DFT results

Crystal, Symmetry, Method, Unit cell volume (Z = 1) [Å³]
Ba₂O₉SrTi₃, P3m1, MACE-MPA-0 (machine-learned potential), 196.5